Calculated properties

vdW-DF-cx run on Hg2SeTe (space group #47) finished: unit cell volume = 101.9 Å³, number of formula units Z = 1
HSE06+D3(BJ) run on C2H6Cd (space group #14) finished: unit cell volume (36 atoms) = 375.0 Å³